hexagonal VCrCo$_6$ [P$\bar{6}$m2] by DFT-r2SCAN => magnetic moment 3.42 μB per formula unit
HfZrVTe6 [R3] by optB88-vdW (remark: another spin order may be lower) => magnetic moment per formula unit 1.59 μB
KMnO₂ [Cmcm] by DFT-PBEsol => total moment μ$_{tot}$ 0.00 μB per formula unit
Gd[B(OH)4](SO4)·2H2O [P21/m] by r2SCAN+rVV10 => magnetic moment per formula unit 7.00 μB